First-principles data

Compound & Space group & Theory & Result \\
\hline
Li$_{4}$Fe$_{3}$AlO$_{8}$ & P$\bar{4}$m2, tetragonal & HSE & unit cell volume 139.2 Å³; number of atoms in the cell 16; volume per atom 8.700 Å³ \\
Cd2AsBr & R3m & GGA-PBEsol & unit cell volume (hexagonal axes, 12 atoms) 362.4 Å³ \\
SiC & P$\bar{4}$m2, tetragonal & N12 & unit cell volume (Z = 4) 79.83 Å³ \\
Ba$_{3}$In$_{4}$Al$_{2}$ & C2/m, monoclinic & r²SCAN & unit cell volume (18 atoms) 622.8 Å³; volume per atom 34.60 Å³ \\
Pd$_{3}$Au & I4/mmm, tetragonal & r2SCAN+SOC & unit cell volume 124.1 Å³; number of formula units Z 2 \\
La$_{2}$CuPS$_{5}$ & Ima2, orthorhombic & GGA-PBEsol & unit cell volume 711.9 Å³; number of formula units Z 4 \\
MgMnCoPt & F-43m & LDA & unit cell volume (Z = 4) 206.1 Å³; volume per atom 12.88 Å³ \\
CsInTe$_{2}$ & Ama2, orthorhombic & HSE & unit cell volume (16 atoms) 838.8 Å³ \\
CuAl$_{3}$O$_{6}$ & P2/m, monoclinic & r²SCAN & unit cell volume (10 atoms) 118.3 Å³ \\
SrGa$_{2}$S$_{4}$ & Fddd, orthorhombic & optB86b-vdW & unit cell volume (Z = 32) 5228 Å³ \\
NaSn$_{2}$ & Fd$\bar{3}$m, cubic & GGA-PBE & unit cell volume 1485 Å³; number of atoms in the cell 48 \\
Bi2O2Se & I4/mmm & GGA-PBEsol & unit cell volume 182.3 Å³; number of atoms in the cell 10; volume per atom 18.23 Å³ \\
KLiAl$_{2}$Si$_{2}$ & P4mm, tetragonal & GGA-PBEsol & unit cell volume 134.7 Å³; number of formula units Z 1; volume per atom 22.46 Å³ \\
BaPtTaO$_{6}$ & P312, trigonal & r²SCAN & unit cell volume 140.7 Å³; number of formula units Z 1; volume per atom 15.63 Å³ \\
LiScRu$_{4}$Sb$_{2}$ & P4/mmm, tetragonal & r²SCAN & unit cell volume (Z = 1) 121.7 Å³ \\
SrRh$_{6}$Sn$_{3}$As & P$\bar{6}$m2, hexagonal & r²SCAN & unit cell volume 195.7 Å³; number of formula units Z 1 \\